First-principles data

Within HSE, a (112̄0)-oriented surface of Ga₃AlPAs₃ (space group P3m1) (d_slab = 4.0 Å) is found to have an E_surf of 0.54 J m⁻².

A (210)-oriented surface of Cs₂GaSb₂ (space group Pnma) was studied in r²SCAN+rVV10, where its E_surf equals 0.26 J m⁻².

Within r²SCAN+rVV10, a (001)-oriented surface of KMgSb (space group P4/nmm) is found to have an E_surf of 0.22 J m⁻².

A (001)-oriented surface of wollastonite-1A (CaSiO₃) was studied in r²SCAN, where its E_surf equals 0.78 J m⁻².

Within GGA-PBEsol, the (110) surface of La3ZrO (space group Pm-3m) (remark: perhaps lowered by a distortion) is found to have an E_surf of 1.12 J m⁻².

Within r²SCAN+rVV10, a (100)-oriented surface of GaAs₅ (space group Pbam) is found to have an E_surf of 0.21 J m⁻².

Within r²SCAN+D4, the (101) surface of C16H17O2N (space group P21) is found to have an E_surf of 0.14 J m⁻².

A (0001)-oriented surface of Sr₂BeZn₃P₄ (space group P3̄m1) was studied in r²SCAN, where its E_surf equals 0.60 J m⁻².

A (011)-oriented surface of Li₂HgAl₂S₅ (space group C2) was studied in r²SCAN, where its E_surf equals 0.53 J m⁻².

Within r²SCAN+rVV10, a (0001)-oriented surface of CaBi₂O₄ (space group R3̄m) (Bi termination above O) is found to have an E_surf of 0.14 J m⁻².

Within r²SCAN, a (100)-oriented surface of Ba₄OF₆ (space group P4₂/nmc) is found to have an E_surf of 0.48 J m⁻².

A (101̄1)-oriented surface of AlB2-type TiB₂ (d_slab = 8.1 Å) was studied in SevenNet-0 (machine-learned potential), where its E_surf equals 2.60 J m⁻².

A (010)-oriented surface of Na₂SiS₃ (space group Cmc2₁) was studied in r²SCAN+rVV10, where its E_surf equals 0.40 J m⁻².

A (100)-oriented surface of CrAsO₄ (space group I4₁md) was studied in r²SCAN+U, where its E_surf equals 0.97 J m⁻².

Within r²SCAN, a (102)-oriented surface of V₃Co₂NiSi₃ (space group Amm2) is found to have an E_surf of 2.39 J m⁻².

Within r²SCAN, the (021) surface of YRu2Al10 (space group Cmcm) is found to have an E_surf of 1.57 J m⁻².

A (201)-oriented surface of Tl₂Ge₂O₇ (space group P4₁2₁2) was studied in r²SCAN, where its E_surf equals 0.92 J m⁻².

The (100) surface of alpha-As2Te3 (space group C2/m) was studied in r²SCAN+rVV10, where its E_surf equals 0.21 J m⁻².

Within r²SCAN, a (101)-oriented surface of Cu₁₆B₁₅AsSe₃₂ (space group I4̄) is found to have an E_surf of 0.31 J m⁻².

A (100)-oriented surface of Ti₃TaC₄ (space group Pm3̄m) was studied in r²SCAN, where its E_surf equals 1.74 J m⁻².

Within r²SCAN, a (103)-oriented surface of MgCo₂B₂ (space group I4/mmm) (Co termination above B) is found to have an E_surf of 2.23 J m⁻².

Within r²SCAN, a (100)-oriented surface of HgIn₂S₄ (space group Fd3̄m) (remark: may be polar) is found to have an E_surf of 0.51 J m⁻².

Within HISS, the (100) surface of V4NiGa (space group Cmmm) (7.8 Å film) (remark: doubtful: it includes the strain energy of another functional's geometry) is found to have an E_surf of 2.59 J m⁻².

Within r²SCAN, a (100)-oriented surface of MgAuSb (space group F4̄3m) is found to have an E_surf of 0.68 J m⁻².